Calculated properties

Crystal	Space group	System	Method	Remark	Result
cubic SnCoFeZr	No. 216	-	DFT (r2SCAN)	-	Re(ε) at 633 nm 9.8; ε″(633 nm) 15
Fm-3m SrF<sub>2</sub>(110)/P-43m Cu<sub>3</sub>TaTe<sub>4</sub>(110) junction	-	-	r2SCAN+rVV10 with HSE06 band edges	-	VBO (SrF<sub>2</sub> − Cu<sub>3</sub>TaTe<sub>4</sub>) -4.58 eV; CBO (SrF<sub>2</sub> − Cu<sub>3</sub>TaTe<sub>4</sub>) 2.86 eV
Fe3Ir2Ni5	P3m1	-	DFT-PBEsol	-	enthalpy of formation 0.07 eV/atom
AgCd2AlS4	I-42m	-	AMSET without the carriers' screening of phonons (r2SCAN's bands fitted to HSE06's, with spin-orbit coupling)	-	fraction of hole scattering due to polar phonons in the pure crystal at 600 K 89 %; p-type power factor anisotropy at 600 K (AMSET, best-axis peak over worst-axis value at the same doping) 2.3; maximum p-type power factor along the best axis at 600 K from AMSET 10.7 μW/(cm K²); σ (p = 10¹⁹ cm⁻³, 600 K, AMSET) 2 S/cm; μ<sub>h</sub> (p = 10¹⁹ cm⁻³, 600 K, AMSET) 1 cm²/Vs
monoclinic MgCa<sub>5</sub>S<sub>6</sub>	No. 12	-	DFT-PBEsol	-	lowest optical phonon frequency at Γ (imaginary shown as negative) 146.9 1/cm; mean electronic dielectric constant ε<sub>∞</sub> 5.285; static refractive index n(0) averaged over directions 2.299
monoclinic HfGeO<sub>4</sub>	No. 8	-	DFT (r2SCAN)	-	mean first-shell distance at the Hf site 2.048 Å
orthorhombic FeHfB<sub>4</sub>	No. 65	-	DFT (r2SCAN)	-	enthalpy of formation -0.61 eV/atom
monoclinic GaNaS<sub>3</sub>	No. 4	-	DFT (r2SCAN)	-	energy separation between the two highest valence bands 0.04 eV
orthorhombic Ag<sub>5</sub>PtMg<sub>6</sub>	No. 65	-	DFT (r2SCAN)	-	Re(ε) at 633 nm -14; ε″(633 nm) 13
YAsO3	R-3	-	r2SCAN+rVV10	-	electric field gradient V<sub>zz</sub> at O 8.78 ×10²¹ V/m²; electric field gradient asymmetry η at the oxygen nucleus 0.13; magnitude of the O quadrupole coupling constant 5.44 MHz; highest zero-field quadrupole resonance frequency of the O nuclei 1.63 MHz
monoclinic LaBrClI	No. 6	-	DFT (r2SCAN)	-	lowest optical phonon frequency at Γ (imaginary shown as negative) 60.27 1/cm
RbBaAsI6	P312	-	r2SCAN+rVV10	-	electric field gradient V<sub>zz</sub> at Rb -0.25 ×10²¹ V/m²; electric field gradient asymmetry η at the rubidium nucleus 0.00; magnitude of the Rb quadrupole coupling constant 0.819 MHz; highest zero-field quadrupole resonance frequency of the Rb nuclei 0.410 MHz; electric field gradient V<sub>zz</sub> at Ba 5.42 ×10²¹ V/m²; electric field gradient asymmetry η at the barium nucleus 0.00
orthorhombic ZnAgCu<sub>5</sub>O<sub>8</sub>	No. 71	-	DFT (LDA)	doubtful: it includes the strain energy of another functional's geometry	enthalpy of formation -0.86 eV/atom
triclinic Mn<sub>3</sub>ZnCaSi<sub>5</sub>O<sub>15</sub>	No. 2	-	r2SCAN+U	-	energy offset ΔE to the next same-spin valence band 0.24 eV
trigonal Rh<sub>2</sub>BaO<sub>6</sub>	No. 162	-	DFT (r2SCAN)	-	Drude plasma energy ħΩ_p 0.43 eV; r.m.s. Fermi speed 1.03 ×10⁵ m/s; ρλ 328 ×10⁻¹⁶ Ω m²; plasma frequency along the direction where it is lowest 0.35 eV; Drude plasma energy (maximum over directions) 0.46 eV; ρλ product along the best axis 320 ×10⁻¹⁶ Ω m²
triclinic NbTa<sub>3</sub>O<sub>10</sub>	No. 1	+3% uniaxial deformation along [100]	G0W0+BSE	-	binding energy of the lowest Q = 0 exciton 0.472 eV; excitation energy of the lowest-lying bright excitonic state 4.039 eV; refractive index at 589 nm including excitonic effects 2.463
SiN2	Pa-3	-1% uniaxial strain along [111]	HSE06+BSE	-	binding energy of the lowest Q = 0 exciton 0.337 eV; refractive index at 589 nm including excitonic effects 2.316
Rb2Sc(HPO3)2Cl	P-3m1	-	G0W0 from r2SCAN (with r2SCAN's spin-orbit coupling added)	-	computed G0W0+SOC direct band gap 8.32 eV; smallest vertical gap minus band gap by single-shot GW including spin-orbit effects 0.08 eV
triclinic C<sub>6</sub>H<sub>5</sub>O<sub>4</sub>N<sub>3</sub>	No. 2	-	DD-RSH-CAM	-	computed band gap 4.75 eV
orthorhombic Ga<sub>3</sub>La<sub>4</sub>Ge	No. 25	-	DFT (r2SCAN)	-	DOS at E<sub>F</sub> 0.62 per eV per atom
triclinic C<sub>4</sub>H<sub>5</sub>N<sub>3</sub>O<sub>2</sub>	No. 1	+2% uniaxial deformation along [010]	DFT (LDA)	doubtful	electron effective mass m* 2.96 mₑ
rhombohedral Cd<sub>3</sub>SnS<sub>2</sub>Se<sub>2</sub>	No. 160	-	DFT (r2SCAN)	-	average DOS within approximately ±0.2 eV of the Fermi level 0.076 states/eV per atom
monoclinic PdRuAs<sub>6</sub>	No. 12	-	DFT (r2SCAN)	-	electric field gradient V<sub>zz</sub> at Ru -1.29 ×10²¹ V/m²; electric field gradient asymmetry η at the ruthenium nucleus 0.92; magnitude of the Ru quadrupole coupling constant 14.3 MHz; highest zero-field quadrupole resonance frequency of the Ru nuclei 3.84 MHz
tetragonal Mo<sub>2</sub>Hf<sub>2</sub>CN<sub>3</sub>	No. 123	-	SevenNet-0 (machine-learned potential)	-	lowest optical phonon frequency at Γ (imaginary shown as negative) -111.4 1/cm